Sc12Ni5In (space group Immm), (111) surface, no spin by r²SCAN → electron work function 3.59 eV
Fe6Al2C (space group Fm-3m), (311) surface by PBEsol → electron work function 4.59 eV
TmAl2 (space group Fd-3m, cubic), (111)-oriented surface, half a plane of Tm termination above 3 Al by r²SCAN → electron work function 2.76 eV
ScAu4 (space group I4/m, tetragonal), (101)-oriented surface, Au termination above Au and Sc by r²SCAN → electron work function 4.81 eV
LuAgPb (space group P-62m, hexagonal), (10-10)-oriented surface, Ag termination above LuAgPb by r²SCAN → electron work function 4.33 eV
Ti2AlN (space group P63/mmc), (10-10) surface by r²SCAN+rVV10 → electron work function 4.02 eV
ZrNiPb (space group F-43m), (100) surface, no spin by r²SCAN+rVV10 → electron work function 3.67 eV
Hf2NbTe6, neutral Te vacancy (next to 3 Hf) in a sheet, 27-atom cell by LDA (remark: doubtful) → electron work function 5.03 eV
Y5ScMg4 (space group P4/mmm, tetragonal), (001)-oriented surface, Mg termination above Y and Sc by r²SCAN → electron work function 3.46 eV
TaZn2Al (space group P4/mmm, tetragonal), (221)-oriented surface by r²SCAN → electron work function 4.42 eV
GdMg3 (space group Fm-3m, cubic), (111)-oriented surface, Gd termination above Mg by r²SCAN → electron work function 2.78 eV
Cu4Ge (space group I4/m, tetragonal), (110)-oriented surface, Ge termination above Cu by r²SCAN → electron work function 4.93 eV
ErAgPb (space group P-62m, hexagonal), (10-10)-oriented surface, half a plane of ErAgPb termination above Ag by r²SCAN → electron work function 3.71 eV
GdHf2N3 (space group P-3m1, trigonal), (10-12)-oriented surface by r²SCAN → electron work function 1.84 eV
CrMn2C (space group Cmcm, orthorhombic), (110)-oriented surface, t_film = 5.1 Å by r²SCAN (remark: doubtful) → electron work function 3.68 eV
Cu2O3 (space group Fdd2), (110) surface, 7.5 Å film by r²SCAN → electron work function 5.53 eV
MgScHfFe (space group P4mm, tetragonal), (110)-oriented surface, t_film = 4.3 Å by HSE06 → electron work function 3.60 eV
Hf2Ga (space group I4/mcm, tetragonal), (312)-oriented surface by r²SCAN → electron work function 4.00 eV
YRhSn (space group P-62m, hexagonal), (10-10)-oriented surface, Y termination above Rh by r²SCAN → electron work function 3.50 eV
double perovskite Sr2MgReO6, (100)-oriented surface, O termination above O by r²SCAN → electron work function 3.75 eV
C40 VSi2 (space group P6422, hexagonal), (0001)-oriented surface, VSi2 termination above VSi2 by r²SCAN → electron work function 4.04 eV [measured: VSi2 (P6222): work function = 3.2 eV (298 K)]
Sc2RhIn (space group P4/mmm, tetragonal), (102)-oriented surface by r²SCAN → electron work function 3.75 eV
Nb4CoSi (space group P4/mcc, tetragonal), (001)-oriented surface, half a plane of CoSi termination above 4 Nb by r²SCAN → electron work function 4.27 eV
Sr2Ag2Al (space group Fdd2), (100) surface by r²SCAN → electron work function 2.86 eV
LaAu2In2 (space group I4/mmm, tetragonal), (101)-oriented surface, half a plane of La termination above In by r²SCAN → electron work function 3.13 eV
GdNi4B (space group P6/mmm, hexagonal), (10-11)-oriented surface, Gd termination above Ni by r²SCAN → electron work function 3.12 eV
skutterudite Co2Ge3S3, (11-20)-oriented surface, Ge2S2 termination above Co4Ge2S2 by r²SCAN → electron work function 4.89 eV
Rh2VSn (space group I4/mmm, tetragonal), (112)-oriented surface, Rh2VSn termination above Rh2VSn by r²SCAN → electron work function 4.47 eV
cubic Laves phase SrPt2, (331)-oriented surface by r²SCAN+rVV10 → electron work function 3.19 eV
Ba2Pd5In4 (space group Fmmm), (010) surface, ending in 2 In over 4 Pd by r²SCAN → electron work function 4.05 eV
HfTaCr4 (space group F-43m, cubic), (100)-oriented surface, Hf termination above 2 Cr by r²SCAN → electron work function 3.43 eV
LaRu4Sb12 (space group Im-3, cubic), (110)-oriented surface, 2 Sb termination above Ru2Sb2 by r²SCAN → electron work function 4.76 eV